According to HSE06, ScV2N (Cmmm, No. 65) has a unit cell volume of 103.5 Å³, a number of formula units Z of 2 and a volume per atom of 12.94 Å³. According to HSE06, Li2HgGeSe4 (I-42m, No. 121) has a unit cell volume of 394.4 Å³ and a number of formula units Z of 2. According to r2SCAN, CaBe3O4 (P-62c, No. 190) has a unit cell volume (16 atoms) of 155.8 Å³. According to r2SCAN, Li3PSe4 (I-42m) has a unit cell volume (Z = 2) of 368.3 Å³. According to MACE-MPA-0 (machine-learned potential), wurtzite mercury telluride has a unit cell volume (4 atoms) of 148.3 Å³. According to SevenNet-l3i5 (machine-learned potential), YRu2CP (Cmcm) has a unit cell volume (20 atoms) of 296.7 Å³. According to EAM (force field), Ni3Au5 (P4mm) has a unit cell volume (8 atoms) of 118.3 Å³. According to PBEsol, ScNi4As2 (P42/mnm, No. 136) has a unit cell volume of 182.0 Å³ and a number of formula units Z of 2. At the LDA level, Li3Ca2Sc3 (Amm2, No. 38) shows a unit cell volume (16 atoms) of 376.9 Å³ and a volume per atom of 23.56 Å³. At the r2SCAN level, MgPd2Ag (P4/mmm) shows a unit cell volume (Z = 1) of 63.18 Å³ and a volume per atom of 15.80 Å³. According to LDA, Co5Al (P-62m, No. 189) has a unit cell volume (Z = 1) of 62.50 Å³ and a volume per atom of 10.42 Å³. At the HSE06 level, Zr3GeO8 (I-42m, No. 121) shows a unit cell volume of 261.7 Å³ and a number of formula units Z of 2. According to SevenNet-l3i5 (machine-learned potential), Ba4SrTa4O15 (P-3m1, No. 164) has a unit cell volume (Z = 1) of 352.5 Å³ and a volume per atom of 14.69 Å³. According to PET-OMat-S (machine-learned potential), AlB4P5 (Cm, No. 8) has a unit cell volume of 266.2 Å³, a number of formula units Z of 2 and a volume per atom of 13.31 Å³. At the r2SCAN level, BaPd2P4 (I4/mmm, No. 139) shows a unit cell volume (Z = 2) of 279.3 Å³ and a volume per atom of 19.95 Å³. At the MACE-MPA-0 (machine-learned potential) level, M'-YTaO4 (P2/c) shows a unit cell volume (Z = 2) of 152.8 Å³.